| Formula | Symmetry | Case | Functional | Result |
|---|---|---|---|---|
| intermetallic MgZrZn | P4/nmm | - | r2SCAN | DOS within ~0.2 eV of EF 0.540 states/eV per atom; unscreened plasma energy averaged over polarisation directions 4.279 eV; ωp (basal plane) 4.870 eV; c-axis unscreened plasma energy 2.737 eV; ρ × λ (directional average) 14.93 10⁻¹⁶ Ω m²; bulk resistivity × MFP, basal plane 11.66 10⁻¹⁶ Ω m² |
| Pd₃TeSe₅ | R3 | - | r2SCAN | DOS within ~0.2 eV of EF 0.383 states/eV per atom |
| Al₄N₂PSb | Pm | +0.5% axial strain in the [001] direction | HSE12 | DOS within ~0.2 eV of EF 0.091 states/eV per atom |
| intermetallic NbPt₃ | Pm3̄m | (001) plane strained biaxially by +1%, remaining dimensions unchanged | r2SCAN+SOC | DOS within ~0.2 eV of EF 1.325 states/eV per atom; mean Fermi speed 2.224 10⁵ m/s; total energy per atom referenced to zero strain 5.536 meV per atom; mean in-plane normal stress in the tension-positive convention 5.486 GPa |
| intermetallic Ti₅Mo₄ | P3̄m1 | under biaxial strain of +2.4% in the (101̄0) plane | LDA | DOS within ~0.2 eV of EF 1.252 states/eV per atom |
| half-Heusler BiPtTb | - | - | LDA (VWN) | DOS within ~0.2 eV of EF 3.815 states/eV per atom; mean Fermi speed 0.283 10⁵ m/s; spin polarisation near the Fermi level -97.89 %; largest local magnetic moment (spin contribution) 5.868 Bohr magnetons |
| SrRhGa | P4/nmm | -1.5% biaxial strain in the (001) plane | r2SCAN | DOS within ~0.2 eV of EF 0.282 states/eV per atom; total energy per atom referenced to zero strain 4.266 meV per atom; mean in-plane normal stress in the tension-positive convention -1.889 GPa |
| lead germanide (PbGe) | Pmma | - | TM | DOS within ~0.2 eV of EF 0.282 states/eV per atom; mean Fermi speed 7.265 10⁵ m/s |